Computed values

TaCrGaC (P3̄m1, No. 164) | r2SCAN | largest spin moment within a sphere: 2.10 μB
Bi3Te4 (C2/m) | r2SCAN+rVV10 | nearest neighbours (Bi–Te): 3.08 Å